tetragonal Ba2BiCoO6 (space group I4/mmm) was studied in HSE, where its calculated energy band gap equals 1.3 eV. Within r2SCAN+rVV10, Y4C5 (space group Pbam) is found to have an enthalpy of formation of -0.5 eV per atom. Sr2MnWO6 (space group P21/c) was studied in r2SCAN+U, where its Pugh ratio (K/G) equals 2.18, its speed of longitudinal sound waves equals 5.86 km s⁻¹, its shear sound velocity equals 3.13 km s⁻¹, its average elastic wave velocity vm equals 3.49 km s⁻¹, its Debye temperature (ΘD) equals 442 K and its lower limit of lattice thermal conductivity equals 1.2 W/mK. trigonal PtS2(0001) with a rhombohedral AlF3(0001) overlayer was studied in r2SCAN+rVV10, where its work of separation per unit area equals 0.179 J/m^2, its shortest interfacial contact distance equals 2.94 Å and its interface dipole potential step ΔV equals 0.113 eV. rhombohedral Mg6Ga8Al (space group R-3) was studied in r²SCAN, where its calculated energy band gap equals 0.0 eV. Within DFT-LDA, orthorhombic Al3P2As (space group Imm2) is found to have a calculated Eg^dir of 1.437 eV. monoclinic LiMnP2O7 (space group C2) was studied in r2SCAN+U, where its ⟨V_Bader⟩(Li) equals 3.4 Å³, its ⟨V_Bader⟩(Mn) equals 8.0 Å³, its ⟨V_Bader⟩(P) equals 2.7 Å³ and its ⟨V_Bader⟩(O) equals 14.3 Å³. Within r2SCAN+rVV10, B1 HoAs(100) with a hexagonal Ru(10-10) overlayer is found to have a work of separation per unit area of 3.15 J/m^2, a shortest interfacial contact distance of 2.39 Å and a ΔΦ (Ru relative to HoAs) of 0.80 eV. Within r²SCAN, rhombohedral K2Zr(BO3)2 (space group R-3m) is found to have a K 3p orbital occupancy per atom of 6.0, a barycentre of the filled part of the K 3p band referenced to the valence band edge Ev of -11.96 eV, a Zr 4d orbital occupancy per atom of 1.8, a barycentre of the filled part of the Zr 4d band referenced to the valence band edge Ev of -3.95 eV, a B 2p orbital occupancy per atom of 1.0 and a barycentre of the filled part of the B 2p band referenced to the valence band edge Ev of -4.59 eV. tetragonal BaAu2Al2 (space group P4/nmm) was studied in GGA-PBEsol, where its R(589 nm) equals 66.03 %, its optical constant k at λ = 589 nm equals 3.735, its refractive index at 193 nm equals 0.998 and its optical constant k at λ = 193 nm equals 1.726. monoclinic Au2GaBi2 (space group C2/m) was studied in r²SCAN, where its real permittivity ε′ at 633 nm equals -18 and its dielectric loss factor ε″ at 633 nm wavelength equals 28. Within r2SCAN+rVV10, monoclinic InCrTe3 (space group P21/m) is found to have an absolute value of eQV_zz/h at the chromium nucleus of 1.73 MHz and a highest ν_NQR(Cr) of 0.870 MHz. Sr2HgSbAs (space group Cmc21) was studied in r2SCAN+rVV10, where its hole effective mass along a equals 0.25 m₀, its hole mass along the b-axis equals 0.43 m₀ and its hole effective mass along the c axis equals 1.4 m₀. GdBiV5O14(PO4) (space group P1) was studied in r²SCAN (remark: the magnetic order is undecided), where its maximum on-site magnetic moment equals 6.89 μB, its saturation magnetic polarisation Js equals 0.22 T and its energy advantage of parallel spin alignment over the best alternative arrangement equals 0.0 meV per magnetic atom. Tl3Bi2InSe6 (space group C2/m) was studied in r2SCAN+rVV10, where its mean atoms-in-molecules (AIM) charge on Tl equals 0.55 e, its mean atoms-in-molecules (AIM) charge on Bi equals 1.14 e, its mean atoms-in-molecules (AIM) charge on In equals 1.23 e and its mean atoms-in-molecules (AIM) charge on Se equals -0.86 e. Within r2SCAN+rVV10 with the gap of HSE06, with independent particles, triclinic Zn3ZrSb8O17 (space group P1) is found to have a thin-film extinction coefficient (k) at λ = 193 nm of 1.20 and an index of refraction of the film at 193 nm of 2.13. Hole transport in tetragonal Sr2ZnTe2F2 (space group P-4m2) was studied in r2SCAN + SOC, where its maximum power factor per unit relaxation time (PF/τ) at 300 K equals 28 ×10¹⁰ W/(m K² s), its maximum power factor per unit relaxation time (PF/τ) at 600 K equals 49 ×10¹⁰ W/(m K² s) and its maximum power factor per unit relaxation time (PF/τ) at 900 K equals 64 ×10¹⁰ W/(m K² s). orthorhombic SrMn6Ge6 (space group Cmmm) was studied in r²SCAN, where its V/N equals 17 A^3/atom. hexagonal ZrTaNi6 (space group P-6m2) was studied in r²SCAN, where its volume-normalised absorption cross-section of a small spherical particle in water over 400–700 nm equals 8.9 μm²/μm³ and its volume-normalised absorption cross-section of a small spherical particle in water over 700–1350 nm equals 2.4 μm²/μm³. Within r²SCAN, tetragonal ZrPtGa5 (space group P4/mmm) is found to have a ħω_p (intraband, unscreened) of 5.74 eV, a minimum unscreened plasma energy over polarizations of 4.15 eV, a position of the lowest plasmon resonance of 14.98 eV, a LSPR quality factor −ε′/ε″ (λ = 633 nm) of 0.13, a solar absorptance at zero transmittance of 35 % and a VLT (10 nm film) of 23 %. Within r²SCAN, NiIr2Ge3 (space group R-3c) is found to have an interband contribution to ε2 at 0.5 eV of 58, an interband contribution to ε2 at 0.75 eV of 27, an interband contribution to ε2 at 1 eV of 19, an interband contribution to ε2 at 1.25 eV of 28, an interband contribution to ε2 at 1.5 eV of 29 and an interband contribution to ε2 at 2 eV of 16. Within r2SCAN+rVV10, rhombohedral LaAg3Cl6 (space group R-3) is found to have a distance to the convex hull of 80 meV atom⁻¹, a crystal binding energy relative to isolated atoms of 3.63 eV per atom and a density of 4.30 g cm⁻³. hexagonal Y2Mg6Zr (space group P6/mmm) was studied in r²SCAN, where its volume-normalised absorption cross-section of a small spherical particle in water over 400–700 nm equals 25 μm²/μm³ and its volume-normalised absorption cross-section of a small spherical particle in water over 700–1350 nm equals 5.2 μm²/μm³. Within r²SCAN, orthorhombic TiMnV4Mo2 (space group Pmmn) (biaxially strained by -2.4% in the (001) plane, cell otherwise fixed) is found to have an average distance from each atom to its closest neighbor of 2.507 Å, a shortest Ti–X distance (X in the first shell) of 2.597 Å and a largest Ti–ligand distance in the first coordination shell of 3.057 Å.